Simulation summary

rhombohedral Cl12Fe3Sr in R3c was studied in r2SCAN+U+rVV10, where its net magnetic moment equals 0.88 μB/atom.
Within DFT-HSE06, rhombohedral AgCu2Ni in R3m (remark: doubtful) is found to have a net magnetic moment of 0.23 μB/atom.
triclinic Ba2MoN2 in P-1 was studied in DFT-r2SCAN, where its net magnetic moment equals 0.00 μB/atom.
Within DFT-r2SCAN, orthorhombic iridium tetrafluoride in Fdd2 (P = 7.5 GPa) is found to have a net magnetic moment of 0.20 μB/atom.
Within r2SCAN+U, rhombohedral CdNiO3 in R-3 is found to have a net magnetic moment of 0.00 μB/atom.
Within r2SCAN+U+rVV10, FeH2Cl2 in Cccm is found to have a net magnetic moment of 0.00 μB/atom.
monoclinic C4Ca5S in Cm was studied in DFT-r2SCAN, where its net magnetic moment equals 0.04 μB/atom.
Within HSE06+D3, rhombohedral PbTe2Tl2 in R-3m is found to have a net magnetic moment of 0.00 μB/atom.
tetragonal SeTaTi in P4/nmm was studied in r2SCAN+D4, where its net magnetic moment equals 0.00 μB/atom.
Within PBE0, triclinic LaO32Zr15 in P1 (remark: the magnetic order is undecided) is found to have a net magnetic moment of 0.02 μB/atom.
CaCu2Co2AuGe2O12 in Pnnn was studied in DFT-r2SCAN, where its net magnetic moment equals 0.05 μB/atom.
NiTi11O24 in Immm was studied in r2SCANh, where its net magnetic moment equals 0.00 μB/atom.
Within r2SCAN+U, orthorhombic FeLa3O7 in Cmcm is found to have a net magnetic moment of 0.29 μB/atom.
monoclinic Cs2PuSe4Y in P2/m was studied in r2SCAN+rVV10, where its net magnetic moment equals 0.62 μB/atom.
Within DFT-r2SCAN, hexagonal Hf3Si5 in P-62m is found to have a net magnetic moment of 0.00 μB/atom.
tetragonal AuMn3Pt12 in P4/mmm was studied in DFT-r2SCAN, where its net magnetic moment equals 0.00 μB/atom.
Within DFT-r2SCAN, monoclinic Nb12O29 in C2/m is found to have a net magnetic moment of 0.03 μB/atom.
Within DFT-HSE06, MgHg2MnTe4 in P-4m2 is found to have a net magnetic moment of 0.62 μB/atom.
Within DFT-r2SCAN, Y3Ge7 in Cmmm is found to have a net magnetic moment of 0.00 μB/atom.
Ca4Ru6O19 in I23 was studied in DFT-r2SCAN, where its net magnetic moment equals 0.00 μB/atom.
Within DFT-r2SCAN, tetragonal Nb2S in P4/nmm is found to have a net magnetic moment of 0.00 μB/atom.
Within r2SCAN+rVV10, tetragonal Mn5O13Sr5 in P4/m (remark: not the ground state) is found to have a net magnetic moment of 0.83 μB/atom.
Within DFT-r2SCAN, trigonal Au3In2Lu in P-3m1 is found to have a net magnetic moment of 0.00 μB/atom.
monoclinic CoRu5Sn6 in C2/m ((001) biaxial strain, ε = +2.4%) was studied in DFT-PBEsol, where its net magnetic moment equals 0.24 μB/atom.
La4PtIn in F-43m was studied in DFT-r2SCAN, where its net magnetic moment equals 0.16 μB/atom.
Within DFT-PBEsol, cubic CoMo4Nb in F-43m (remark: not the ground state) is found to have a net magnetic moment of 0.36 μB/atom.
Within DFT-r2SCAN, tetragonal Cu2InLa5 in I4/mcm is found to have a net magnetic moment of 0.10 μB/atom.
Within DFT-r2SCAN, monoclinic Ag3Pd7 in C2/m is found to have a net magnetic moment of 0.09 μB/atom.
Within DFT-r2SCAN, tetragonal Al2BFe2La in P4/mmm is found to have a net magnetic moment of 0.00 μB/atom.
Within r2SCAN+rVV10, hexagonal S2ScZr in P6_3/mmc is found to have a net magnetic moment of 0.00 μB/atom.
tetragonal In2NTi6 in I4/mmm was studied in DFT-r2SCAN, where its net magnetic moment equals 0.30 μB/atom.
trigonal AcFeO6Pt in P312 was studied in r2SCAN+U, where its net magnetic moment equals 0.00 μB/atom.